DFT results

Calculations on Ir₅Co in P4/mmm with PBEsol+DMFT yield an electronic heat capacity coefficient γ of 27.852 mJ/(mol K²).

With PBEsol+DMFT, we obtain for Zr2Ni4ZnAl in P-3m1 an electronic heat capacity coefficient γ of 14.248 mJ/(mol K²).

Calculations on PbRu₂O₆ in P3̄1m with PBEsol+DMFT yield an electronic heat capacity coefficient γ of 16.524 mJ/(mol K²).

Calculations on ScHfRhCo(110) in F4̄3m (6.7 Å thick layer) with PBEsol+DMFT yield an electronic heat capacity coefficient γ of 8.224 mJ/(mol K²).

With PBEsol+DMFT, we obtain for Ni₆CuAu in P2/m an electronic heat capacity coefficient γ of 151.52 mJ/(mol K²).

With PBEsol+DMFT, we obtain for the (100) surface of Co2Pt in Pnma (5.1 Å film) an electronic heat capacity coefficient γ of 107.04 mJ/(mol K²).

With PBEsol+DMFT, we obtain for HfCrN in P4/nmm (+2% [001] uniaxial strain) an electronic heat capacity coefficient γ of 4.680 mJ/(mol K²).

Calculations on TiSnPtSe6 in P3m1 (+2.4% biaxial strain in the (0001) plane) with PBEsol+DMFT yield an electronic heat capacity coefficient γ of 3.942 mJ/(mol K²).

With PBEsol+DMFT, we obtain for Co₄PtNi in P6̄m2 an electronic heat capacity coefficient γ of 105.24 mJ/(mol K²).

With PBEsol+DMFT, we obtain for CsCrTeO₆ in P312 (external pressure of 5 GPa) an electronic heat capacity coefficient γ of 46.818 mJ/(mol K²).

With PBEsol+DMFT, we obtain for β-MoGe₂ an electronic heat capacity coefficient γ of 1.314 mJ/(mol K²).

With PBEsol+DMFT, we obtain for Ti4ZrN4 in I4/m (-4.5% biaxial strain in the (001) plane) an electronic heat capacity coefficient γ of 11.574 mJ/(mol K²).

Calculations on VTe₂ in P6̄m2 with PBEsol+DMFT yield an electronic heat capacity coefficient γ of 21.141 mJ/(mol K²).

With PBEsol+DMFT, we obtain for Ni10SnSb in C2/m an electronic heat capacity coefficient γ of 56.39 mJ/(mol K²).

Calculations on Zr₂VFe₃ in R3̄m (external pressure of 4 GPa) with PBEsol+DMFT yield an electronic heat capacity coefficient γ of 46.302 mJ/(mol K²).

With PBEsol+DMFT, we obtain for ZrTi₂CuO in I4/mcm an electronic heat capacity coefficient γ of 14.170 mJ/(mol K²).

Calculations on ordered Hf₀.₅Ti₀.₅SeTe in P3m1 with PBEsol+DMFT yield an electronic heat capacity coefficient γ of 2.397 mJ/(mol K²).

Calculations on Pt₂Ni in I4/mmm with PBEsol+DMFT yield an electronic heat capacity coefficient γ of 16.707 mJ/(mol K²).

With PBEsol+DMFT, we obtain for Zr₈Co₆PdPt in P2/m an electronic heat capacity coefficient γ of 65.22 mJ/(mol K²).

With PBEsol+DMFT, we obtain for AgAu2CoIn2 in P3m1 an electronic heat capacity coefficient γ of 21.876 mJ/(mol K²).

Calculations on PdPbI₆ in R3̄m (+0.75% biaxial strain parallel to (0001)) with PBEsol+DMFT yield an electronic heat capacity coefficient γ of 5.968 mJ/(mol K²).

With PBEsol+DMFT, we obtain for Rh₃Co in P6₃/mmc an electronic heat capacity coefficient γ of 31.188 mJ/(mol K²).

With PBEsol+DMFT, we obtain for LiNi₂P₂ in I4/mmm (+1.5% biaxial strain parallel to (001)) an electronic heat capacity coefficient γ of 7.355 mJ/(mol K²).

With PBEsol+DMFT, we obtain for CoRu₅Sn₆ in C2/m an electronic heat capacity coefficient γ of 81.07 mJ/(mol K²).